First-principles data

When the (310) surface plane of Ba$_{3}$Ir$_{4}$Sn$_{4}$ (space group I$\bar{4}$3m) is calculated with r²SCAN+rVV10, the surface energy is 1.21 J m⁻². When the (101) surface plane of Th$_{2}$Al (space group I4/mcm) is calculated with DFT-PBE, the surface energy is 1.24 J m⁻². When the (100) surface plane of famatinite-type Cu$_{3}$SbSe$_{4}$ (14.1 Å film) is calculated with PET-OMat-S (machine-learned potential) (remark: doubtful: the cell's symmetry or starting geometry may have kept it from a lower structure), the surface energy is 0.68 J m⁻². We ran SevenNet-0 (machine-learned potential) on the (010) surface plane of ordered Mg$_{0.5}$Zn$_{0.5}$O (space group Cm) (4.9 Å film) and found that its surface energy is 1.16 J m⁻². We ran DFT-PBEsol on the (100) surface plane of O'3-sodium nickel oxide (5.0 Å film) and found that its surface energy is 0.82 J m⁻². We ran DFT-r2SCAN on the (0001) surface plane of NaSn$_{2}$P$_{2}$ (space group R$\bar{3}$m) and found that its surface energy is 0.54 J m⁻². When the (110) surface plane of Heusler MgPd$_{2}$Sb is calculated with DFT-r2SCAN, the surface energy is 0.78 J m⁻². We ran r²SCAN+rVV10 on the (10-10) surface of Zr2N2Se (space group P63/mmc) and found that its surface energy is 1.32 J m⁻². We ran PBE+D3 on the (110) surface plane of NaLaO$_{2}$ (sodium lanthanum oxide) (space group I4$_{1}$/amd) (6.8 Å film) (remark: doubtful: it includes the strain energy of another functional's geometry) and found that its surface energy is 1.46 J m⁻². When the (110) surface plane of V$_{3}$Al (space group Pm$\bar{3}$m) is calculated with DFT-r2SCAN, the surface energy is 2.36 J m⁻². We ran r²SCAN+rVV10 on the (100) surface plane of LiZnVS$_{4}$ (space group I$\bar{4}$) and found that its surface energy is 0.38 J m⁻². We ran DFT-PBE on the (11-20) surface of PbSnSe2 (space group R-3m) (4.3 Å film) and found that its surface energy is 0.15 J m⁻². We ran DFT-PBE on the (010) surface of orthorhombic ZnSiN2 (space group Pna21) (9.5 Å film) and found that its surface energy is 1.91 J m⁻². We ran DFT-PBE on the (010) surface plane of zeta-Fe2N-type ditungsten carbide (12.1 Å film) (remark: doubtful: it includes the strain energy of another functional's geometry) and found that its surface energy is 3.13 J m⁻². We ran DFT-r2SCAN on the (111) surface plane of LuOs$_{2}$ (space group Fd$\bar{3}$m) and found that its surface energy is 2.43 J m⁻². We ran r²SCAN+rVV10 on the (331) surface of Y2RuPd (space group Fm-3m) and found that its surface energy is 1.71 J m⁻². When the (10$\bar{1}$0) surface plane of CsPd$_{3}$Bi$_{2}$ (space group P6/mmm) is calculated with r²SCAN+rVV10 (remark: perhaps lowered by a distortion), the surface energy is 0.55 J m⁻². When the (111) surface plane of fluorite-type platinum dialuminide (space group Fm$\bar{3}$m) (10.2 Å film) is calculated with DFT-PBE (remark: doubtful: it includes the strain energy of another functional's geometry), the surface energy is 1.15 J m⁻². We ran DFT-r2SCAN on the (010) surface plane of Al$_{3}$AsSb$_{2}$ (space group Imm2) (6.4 Å film) and found that its surface energy is 0.72 J m⁻². We ran PET-OMAD-S+D3(BJ) (machine-learned potential) on the (11$\bar{2}$0) surface plane of Al$_{3}$NPAs (space group P3m1) (7.3 Å film) and found that its surface energy is 0.74 J m⁻². We ran WC on the (101) surface plane of C16 Zr$_{2}$Fe (8.3 Å film) (remark: doubtful: it includes the strain energy of another functional's geometry) and found that its surface energy is 2.14 J m⁻². We ran DFT-r2SCAN on the (100) surface plane of HfRh$_{3}$C (space group Pm$\bar{3}$m) and found that its surface energy is 1.11 J m⁻². We ran PET-OMat-S+D3(BJ) (machine-learned potential) on the (100) surface plane of AgAuS (space group Cmcm) (8.9 Å film) and found that its surface energy is 0.38 J m⁻². We ran DFT-PBEsol on the (100) surface plane of Nb$_{6}$GaTe (space group Pm$\bar{3}$) and found that its surface energy is 2.15 J m⁻². When the (110) surface plane of CsCl-type TiFe (6.2 Å film) is calculated with DFT-PBEsol (remark: doubtful), the surface energy is 2.94 J m⁻². When the (100) surface plane of ZrS$_{2}$ (zirconium disulfide) (space group Pca2$_{1}$) (12.8 Å film) is calculated with DFT-r2SCAN, the surface energy is 1.02 J m⁻². We ran MACE-MPA-0 (machine-learned potential) on the (110) surface plane of ordered Ge$_{0.5}$Si$_{0.5}$O$_{2}$ (space group C222$_{1}$) (15.0 Å film) and found that its surface energy is 0.92 J m⁻². When the (111) surface plane of Zr$_{3}$Cd (space group Pm$\bar{3}$m) is calculated with DFT-r2SCAN, the surface energy is 1.63 J m⁻². When the (110) surface of orthorhombic tridymite (SiO2) (space group C2221) (4.4 Å film) is calculated with PBE+D3(BJ) (remark: doubtful: it includes the strain energy of another functional's geometry), the surface energy is 0.63 J m⁻². Measurements on SiO2 (amorphous) find a mean surface energy of 0.27 J/m² (surface enthalpy). When the (010) surface plane of orthorhombic lanthanum tantalate (7.5 Å film) is calculated with DFT-PBE, the surface energy is 0.64 J m⁻². When the (110) surface plane of TiAs$_{2}$ (titanium diarsenide) (space group Pnnm) (another cut) is calculated with DFT-r2SCAN, the surface energy is 0.88 J m⁻². We ran r²SCAN+rVV10 on the (10-12) surface of CaCuAs (space group P63/mmc) and found that its surface energy is 1.09 J m⁻².